DFT results

At the PBEsol level, MoP (P-6m2) shows a unit-cell volume of 28.26 Å³ and a number of formula units Z of 1.
According to LDA, In₃N₂As (#119) has a conventional cell volume of 223.1 Å³, a number of formula units Z of 2 and a volume per atom of 18.59 Å³.
According to PBEsol, PtMn₄Ta (#216) has a cell volume V of 293.3 Å³, a number of atoms in the cell of 24 and a volume per atom of 12.22 Å³.
According to HSE06, delta-bismuth triborate has a volume of the conventional unit cell (Z = 4) of 352.4 Å³ and a volume per atom of 8.810 Å³.
According to PBEsol, MoSi2-type AlAu₂ (#139) has a volume of the unit cell of 96.73 Å³ and a number of atoms in the cell of 6.
At the r2SCAN+rVV10 level, MgIn2Te4 (R-3m) shows a unit cell volume (hexagonal axes, Z = 3) of 712.7 Å³.
According to r2SCAN+rVV10, α-lithium aluminate has a unit cell volume (hexagonal axes, Z = 3) of 95.28 Å³ and a volume per atom of 7.940 Å³.
At the r²SCAN level, Sc₇Mn₂S₁₀ (#12) shows a unit cell volume of 700.0 Å³ and a number of atoms in the cell of 38.
According to r²SCAN, Ni₃Lu₂Si₅ (#72) has a cell volume V (40 atoms) of 574.0 Å³ and a volume per atom of 14.35 Å³.
According to LDA, cubic germanium telluride has a unit cell volume of 199.9 Å³ and a number of formula units Z of 4.
According to PBE, AlBN2 (P-4m2) has a volume of the unit cell (4 atoms) of 32.82 Å³ and a volume per atom of 8.204 Å³.
At the HSE06+D3(BJ) level, antimony trioxide (#14) shows a cell volume V (20 atoms) of 326.8 Å³.
According to LDA, Sn₃MgO₄ (#38) has a unit cell volume of 264.7 Å³ and a number of formula units Z of 2.
According to r²SCAN, Na6Si2O7 (P1) has a unit cell volume (15 atoms) of 200.5 Å³ and a volume per atom of 13.37 Å³.
At the HSE06 level, Ta₂Ba₂O₇ (#74) shows a unit cell volume (Z = 4) of 649.1 Å³.
At the r²SCAN level, Ga₅Cu₃ (#140) shows a volume of the conventional unit cell (Z = 4) of 479.0 Å³ and a volume per atom of 14.97 Å³.